Calculated properties

tetragonal K<sub>3</sub>NaSn<sub>3</sub>Se<sub>8</sub> (P4/nbm) / r²SCAN+rVV10 and r²SCAN / Froehlich coupling parameter of the electron polaron: 1.23 / polaron binding energy for electrons: 26 meV / polaron mass for electrons: 0.49 m_0 / average LO phonon energy: 21 meV
BiCu2AlSe4 (I-42m) / HSE06+SOC / intrinsic Seebeck coefficient along the a axis at 300 K: 283 μV K⁻¹ / intrinsic Seebeck coefficient along the a axis at 600 K: 171 μV K⁻¹ / intrinsic Seebeck coefficient along the a axis at 900 K: 119 μV K⁻¹ / intrinsic S<sub>cc</sub>(300 K): -174 μV K⁻¹ / intrinsic S<sub>cc</sub>(600 K): -199 μV K⁻¹ / intrinsic S<sub>cc</sub>(900 K): -173 μV K⁻¹
CsRb2CdF5 (Immm) / PBEsol / bulk modulus K: 35 GPa
(110) stannite-type Cu<sub>2</sub>HgSiTe<sub>4</sub> surface, terminated by a half-occupied layer of Cu, with Te beneath, from the bulk band edges / r²SCAN+rVV10 / E<sub>vac</sub> − E<sub>CBM</sub>: 4.7 eV
tetragonal Np(P<sub>2</sub>S<sub>6</sub>)<sub>2</sub> (I4<sub>1</sub>/a) / HSE06 / calculated smallest direct gap: 2.28 eV
triclinic SbAs<sub>3</sub>O<sub>4</sub>F<sub>4</sub> (P1) / HSE06+D3(BJ) / lowest ω<sub>opt</sub>(Γ) (< 0 if imaginary): 48.12 1/cm
tetragonal FePaSi<sub>2</sub>O<sub>8</sub> (I-4m2) / r²SCAN+U / hole effective mass in the ab plane: 1.8 m_0 / hole effective mass along the c axis: 3.4 m_0
tetragonal Cs<sub>2</sub>CrI<sub>4</sub> (I4/mmm) / r²SCAN+U+rVV10 / unscreened plasma frequency: 1.60 eV / rms electron group velocity at E<sub>F</sub>: 6.29 ×10⁵ m/s / ρ<sub>0λ</sub> product: 124 ×10⁻¹⁶ Ω m² / smallest intraband plasma frequency: 0.25 eV / ω<sub>p</sub>,max: 1.95 eV / product of resistivity and electron mean free path along the most favourable axis: 83.6 ×10⁻¹⁶ Ω m²
orthorhombic PbSi<sub>3</sub>CGe<sub>3</sub> (Pmm2) / LDA / lowest ω<sub>opt</sub>(Γ) (< 0 if imaginary): 84.89 1/cm
Cd3BiClI2 (Pm) / HSE06 / lowest ω<sub>opt</sub>(Γ) (< 0 if imaginary): 13.69 1/cm
La2Ga3Si (Fmmm) / r2SCAN / average Bader charge of La: 1.42 e / average Bader charge of Ga: -0.64 e / average Bader charge of Si: -0.92 e
Ti2V3P5 (C2221) / r²SCAN+rVV10 / largest local moment: 1.39 μ_B / net magnetization: 0.00 T / abs((N_↑ − N_↓)/(N_↑ + N_↓)) at E<sub>F</sub>: 0.00 %
wurtzite BeSe (P6<sub>3</sub>mc), substitutional Cu impurity at the Be site, in the growth that favours it most / r²SCAN with HSE06 band edges (remark: further charges may be stable) / formation energy ΔE<sub>f</sub> with the Fermi level at the center of the bandgap: -0.30 eV
monoclinic GeSeS (P2<sub>1</sub>/c), Se vacancy / DD-RSH-CAM (remark: further charges may be stable) / (2+/0) charge transition level above the VBM: 0.87 eV / (2+/0) charge transition level below the CBM: 2.32 eV / (0/2-) charge transition level above the VBM: 2.55 eV / (0/2-) charge transition level below the CBM: 0.65 eV
Hf2NiPdCu2Al2 (P-4m2) / r2SCAN / worst-axis resistivity scaling figure of merit ρ<sub>0</sub> × λ: 17.3 ×10⁻¹⁶ Ω m²
diamond-cubic Ge, complex of the Li interstitial and substitutional In / HSE06 / total spin moment for q = 0: 0 μ_B